Computed values

Ac₂MnO₅ (actinium manganese oxide) [Pnma] by r2SCAN+rVV10 => net magnetisation 0.00 μB per formula unit
Cs₂HgSnF₆ (cesium mercury tin fluoride) [Fm3̄m] by DFT-r2SCAN => net magnetisation 0.00 μB per formula unit
Pd5AgSe [P4/mmm] by DFT-r2SCAN => net magnetisation 0.00 μB per formula unit
GaZnSbTe [R3m] by DFT-HSE06 => net magnetisation 0.00 μB per formula unit
LiBH4 [P63mc] by DFT-r2SCAN => net magnetisation 0.00 μB per formula unit
BiBaO₂Br [I4₁/amd] by r2SCAN+rVV10 => net magnetisation 0.00 μB per formula unit
LaAgTa₂O₇ (lanthanum silver tantalum oxide) [I4̄m2] by DFT-r2SCAN => net magnetisation 0.00 μB per formula unit
EuZn7Ni8(CN)32 [C2] by DFT-r2SCAN (remark: the magnetic order is undecided) => net magnetisation 7.00 μB per formula unit